Q: What does r²SCAN + SOC give for FeCo2Pt [I-4m2]?
A: The magnetic polarization J (spin only) is 1.67 T.

Task: estimate the r²SCAN + SOC result for Ni2Pd3Pt [C2/m].
Answer: magnetic polarization J (spin only) 0.43 T

Task: estimate the r²SCAN + SOC result for Mn3Pd12Pt [P4/mmm].
Answer: magnetic polarization J (spin only) 0.79 T

Task: estimate the r²SCAN + SOC result for FeNi12Cu3 [P4/mmm].
Answer: magnetic polarization J (spin only) 0.71 T

Task: estimate the r²SCAN + SOC result for MgNiRh2B [P4/mmm].
Answer: magnetic polarization J (spin only) 0.16 T

Task: estimate the r²SCAN + SOC result for TiCoPdSn [I-4m2].
Answer: magnetic polarization J (spin only) 0.22 T

Q: What does r²SCAN + SOC give for TlCuCrS3 [P21/m]?
A: The magnetic polarization J (spin only) is 0.22 T.

Q: What does r²SCAN + SOC give for CrCo2InC [P4/mmm]?
A: The magnetic polarization J (spin only) is 0.82 T.

Q: What does r²SCAN + SOC give for MgCrF5 [P21/c]?
A: The magnetic polarization J (spin only) is 0.42 T.

Q: What does r²SCAN + SOC give for C6H18Cl2MnN18O4 [P3]?
A: The magnetic polarization J (spin only) is 0.13 T.

In experiments on Mn2VAl (L2_1 Heusler, Fm-3m), the saturation moment per atom is 0.5 μB.
Q: What does r²SCAN + SOC give for Mn2VAl [P4/mmm]?
A: The magnetic polarization J (spin only) is 0.84 T.

Q: What does r²SCAN + SOC give for Ni14RhCu [Amm2]?
A: The magnetic polarization J (spin only) is 0.73 T.

Task: estimate the r²SCAN + SOC result for MnNiCu2 [I4/mmm].
Answer: magnetic polarization J (spin only) 1.08 T

Task: estimate the r²SCAN + SOC result for Y2CoSi [Amm2].
Answer: magnetic polarization J (spin only) 0.12 T

Q: What does r²SCAN + SOC give for Ni6Pd5Pt [Immm]?
A: The magnetic polarization J (spin only) is 0.56 T.

Task: estimate the r²SCAN + SOC result for FeF4 [P212121].
Answer: magnetic polarization J (spin only) 0.76 T

Q: What does r²SCAN + SOC give for Ti6Fe5Ir [Cmmm]?
A: The magnetic polarization J (spin only) is 0.10 T.

Q: What does r²SCAN + SOC give for Y12Fe6In [Im-3]?
A: The magnetic polarization J (spin only) is 0.22 T.

Task: estimate the r²SCAN + SOC result for Ni2PtZn [P4/mmm].
Answer: magnetic polarization J (spin only) 0.32 T

Q: What does r²SCAN + SOC give for C15b ZrNi5?
A: The magnetic polarization J (spin only) is 0.24 T.

Task: estimate the r²SCAN + SOC result for VMnIrGa [I-4m2].
Answer: magnetic polarization J (spin only) 0.39 T

Q: What does r²SCAN + SOC give for CaFeTeO6 [P-31c]?
A: The magnetic polarization J (spin only) is 0.41 T.

Task: estimate the r²SCAN + SOC result for CrCo5P [P4/mmm].
Answer: magnetic polarization J (spin only) 0.27 T

Q: What does r²SCAN + SOC give for MnNi2 [I41/amd]?
A: The magnetic polarization J (spin only) is 1.66 T.

Task: estimate the r²SCAN + SOC result for Ni14GaAs [P4/mmm].
Answer: magnetic polarization J (spin only) 0.53 T

Q: What does r²SCAN + SOC give for CoPdIn2 [P4/mmm]?
A: The magnetic polarization J (spin only) is 0.23 T.

Q: What does r²SCAN + SOC give for TiFeNi2 [P4/mmm]?
A: The magnetic polarization J (spin only) is 0.46 T.

Q: What does r²SCAN + SOC give for Zr5Co6Zn [Immm]?
A: The magnetic polarization J (spin only) is 0.27 T.

Task: estimate the r²SCAN + SOC result for Hf2VFeAl2 [Amm2].
Answer: magnetic polarization J (spin only) 0.19 T

Q: What does r²SCAN + SOC give for Co2NiZnN [P4/mmm]?
A: The magnetic polarization J (spin only) is 0.69 T.

Q: What does r²SCAN + SOC give for FeNi14Al [Amm2]?
A: The magnetic polarization J (spin only) is 0.81 T.

Q: What does r²SCAN + SOC give for Mg4NiPt5 [P4/mmm]?
A: The magnetic polarization J (spin only) is 0.11 T.